crystal & symmetry & case & method & remark & result \\
\hline
cubic perovskite CaSnO$_3$ & - & - & r²SCAN & - & lowest optical-branch frequency at the BZ center (negative for an imaginary mode) -127.3 cm^-1 \\
rhombohedral In$_2$GeS & R-3m, #166 & keeping the In$_2$SiS lattice & PET-MAD-S 1.6 (machine-learned potential) & - & lowest optical-branch frequency at the BZ center (negative for an imaginary mode) 84.17 cm^-1 \\
rhombohedral Cd$_4$MgS$_4$Se & R3m, #160 & (11-20) biaxial strain, ε = +2.4% & GGA-PBEsol & - & lowest optical-branch frequency at the BZ center (negative for an imaginary mode) 29.23 cm^-1 \\
orthorhombic Zn$_7$Cu & Fmmm, #69 & - & GGA-PBEsol & - & lowest optical-branch frequency at the BZ center (negative for an imaginary mode) 85.89 cm^-1 \\
trigonal TiWVC$_3$ & P3m1, #156 & - & HSE12s & - & lowest optical-branch frequency at the BZ center (negative for an imaginary mode) 116.2 cm^-1 \\
tetragonal Ti$_2$Ag$_4$Ni$_2$B & I4/mmm, #139 & - & GGA-PBEsol & - & lowest optical-branch frequency at the BZ center (negative for an imaginary mode) -84.26 cm^-1 \\
trigonal Ga$_4$N$_3$Sb & P3m1, #156 & keeping the Ga$_4$N$_3$As lattice & GGA-PBEsol & - & lowest optical-branch frequency at the BZ center (negative for an imaginary mode) -42.97 cm^-1 \\
CsInI2 & C2/c & - & PET-OMat-S (machine-learned potential) & - & lowest optical-branch frequency at the BZ center (negative for an imaginary mode) 19.43 cm^-1 \\
Heusler TiFe2Sn & Fm-3m & +3.6% shear strain between [001] and [110] & HSE & - & lowest optical-branch frequency at the BZ center (negative for an imaginary mode) 234.0 cm^-1 \\
hexagonal ZnMoN$_2$ & P6$_3$mc, #186 & - & GGA-PBEsol & - & lowest optical-branch frequency at the BZ center (negative for an imaginary mode) 57.48 cm^-1 \\
TaMo3 & Immm & +4.5% shear strain between [010] and [001] & GGA-PBEsol & - & lowest optical-branch frequency at the BZ center (negative for an imaginary mode) 164.8 cm^-1 \\
rhombohedral Hf$_2$WAl$_3$ & R-3m, #166 & uniaxial [0001] strain of +1.5% & HSE & - & lowest optical-branch frequency at the BZ center (negative for an imaginary mode) 105.5 cm^-1 \\
rhombohedral La$_2$GaFeO$_6$ & R-3, #148 & - & PET-OMat-S (machine-learned potential) & not the ground state & lowest optical-branch frequency at the BZ center (negative for an imaginary mode) 25.38 cm^-1 \\
tetragonal InAlP$_2$ & P-4m2, #115 & at a pressure of 1 GPa & SevenNet-0 (machine-learned potential) & - & lowest optical-branch frequency at the BZ center (negative for an imaginary mode) 58.55 cm^-1 \\
Cd7S6Se & R3m & - & PET-OMAD-S+D3(BJ) (machine-learned potential) & - & lowest optical-branch frequency at the BZ center (negative for an imaginary mode) 19.30 cm^-1; κ$_l$,avg (300 K) 5.966 W m⁻¹ K⁻¹; phonon thermal conductivity perpendicular to the c-axis at 300 K 6.154 W m⁻¹ K⁻¹; c-axis κ$_{lat}$ at 300 K 5.589 W m⁻¹ K⁻¹; directionally averaged lattice thermal conductivity at 300 K without isotope scattering 6.162 W m⁻¹ K⁻¹ \\
tetragonal ScAu$_2$Sn & P4/mmm, #123 & - & HSE & - & lowest optical-branch frequency at the BZ center (negative for an imaginary mode) 35.85 cm^-1 \\
tetragonal In$_4$P$_3$Sb & I-42m, #121 & - & GGA-PBEsol & - & lowest optical-branch frequency at the BZ center (negative for an imaginary mode) 53.29 cm^-1; κ$_l$,avg (300 K) 15.70 W m⁻¹ K⁻¹; phonon thermal conductivity perpendicular to the c-axis at 300 K 16.20 W m⁻¹ K⁻¹; c-axis κ$_{lat}$ at 300 K 14.71 W m⁻¹ K⁻¹; directionally averaged lattice thermal conductivity at 300 K without isotope scattering 15.78 W m⁻¹ K⁻¹ \\
InGaAl2P4 & Cm & biaxially strained by -4.5% in the (001) plane, cell otherwise fixed & r²SCAN & - & lowest optical-branch frequency at the BZ center (negative for an imaginary mode) 56.16 cm^-1; ⟨ε$_∞$⟩ 8.201; n$_∞$ (orientational average) 2.864 \\
tetragonal Ga$_4$AlN$_5$ & I-4m2, #119 & - & r²SCAN & - & lowest optical-branch frequency at the BZ center (negative for an imaginary mode) 133.2 cm^-1 \\
rhombohedral In$_2$Ga$_3$P$_3$As$_2$ & R3m, #160 & (11-20) biaxial strain, ε = +0.5% & r²SCAN & - & lowest optical-branch frequency at the BZ center (negative for an imaginary mode) 40.08 cm^-1 \\
Rb2MnCl5Br & I4mm & - & SevenNet-l3i5 (machine-learned potential) & - & lowest optical-branch frequency at the BZ center (negative for an imaginary mode) 38.21 cm^-1 \\
tetragonal CuAlSe$_2$ & P4$_2$/m, #84 & - & PET-OMAD-S (machine-learned potential) & - & lowest optical-branch frequency at the BZ center (negative for an imaginary mode) 42.10 cm^-1 \\
monoclinic GaAlB$_2$P$_4$ & Pm, #6 & (100) biaxial strain, ε = -1.6% & PBE0 & - & lowest optical-branch frequency at the BZ center (negative for an imaginary mode) 90.68 cm^-1 \\
trigonal Rb$_2$La$_2$SSe$_3$ & P3m1, #156 & - & SevenNet-0+D3(BJ) (machine-learned potential) & - & lowest optical-branch frequency at the BZ center (negative for an imaginary mode) 33.06 cm^-1 \\